Calculated properties

compound  space group  functional  result
FeY2Si2  C2/m  r²SCAN  unit-cell volume (Z = 4) 389.4 Å³
LiSbF6  R-3  r²SCAN+rVV10  unit-cell volume (hexagonal axes) 288.7 Å³; number of formula units Z 3
Be2CaP2  P-3m1  r²SCAN  unit-cell volume 80.05 Å³; number of formula units Z 1
vacancy-ordered double perovskite SnCs2I6  -  PBE+D3(BJ)  unit-cell volume 1574 Å³; number of atoms in the cell 36; volume per atom 43.71 Å³
Ti4Zr4CdPb7O24  Fmm2  r²SCANh  unit-cell volume (Z = 4) 2149 Å³; volume per atom 13.43 Å³
MgLaY  Cmcm  r²SCAN  unit-cell volume 376.1 Å³; number of atoms in the cell 12
Sc2GeSi  Amm2  GGA-PBE  unit-cell volume 149.5 Å³; number of atoms in the cell 8
C15 Zn2Zr  Fd-3m  GGA-PBE  unit-cell volume (Z = 8) 404.4 Å³
Hg2RbAsSe  I-4m2  MACE-MPA-0 (machine-learned potential)  unit-cell volume 364.7 Å³; number of formula units Z 2
RhNi3Fe  P1  r²SCAN  unit-cell volume 116.2 Å³; number of atoms in the cell 10; volume per atom 11.62 Å³
NbVB  I4/mmm  r²SCAN  unit-cell volume (Z = 4) 144.5 Å³; volume per atom 12.04 Å³
NbAlC2  P-6m2  PET-OMAD-S (machine-learned potential)  unit-cell volume (Z = 1) 42.79 Å³; volume per atom 10.70 Å³